First-principles data

Calculations on the Se_O defect in a-Ta2O5 (site average) with HSE06 hybrid DFT (remark: this method failed its lab check; a learned potential made the glass) yield a double donor level (2+/+) above E_v of 3.17 eV, a double donor level (2+/+) below E_c of 1.72 eV, a donor level (+/0) above E_v of 2.29 eV, a donor level (+/0) below E_c of 2.60 eV, an acceptor level (0/−) above E_v of 4.59 eV and an acceptor level (0/−) below E_c of 0.30 eV.

Calculations on iron substituting for dysprosium in Dy₃AgGeS₇ (space group P6₃) with HSE06 hybrid DFT (remark: 4f levels left out) yield a transition level (2+/0) above E_v of 0.34 eV, a transition level (2+/0) below E_c of 2.59 eV, an acceptor level (0/−) above E_v of 0.50 eV, an acceptor level (0/−) below E_c of 2.43 eV, a double acceptor level (−/2−) above E_v of 2.77 eV and a double acceptor level (−/2−) below E_c of 0.16 eV.